| crystal | space group | theory | result |
|---|---|---|---|
| CsAgCoF$_5$ | C2/c | r2SCAN | density ρ 4.92 g/cm³; energy above the lowest-energy combination of other phases 9 meV atom⁻¹; atomisation energy per atom 3.79 eV per atom |
| Rb$_2$PbGeBr$_6$ | Pc | r2SCAN | density ρ 4.16 g/cm³; atomisation energy per atom 2.94 eV per atom |
| NbW$_2$Al$_8$ | C2/m | PBE | density ρ 6.59 g/cm³; energy above the lowest-energy combination of other phases 28 meV atom⁻¹; atomisation energy per atom 4.88 eV per atom; electronic DOS g(E$_F$) 0.55 per eV per atom |
| Sr2CoMnO6 | I4/mmm | r2SCAN+U | density ρ 5.61 g/cm³; electronic DOS g(E$_F$) 0.445 per eV per atom |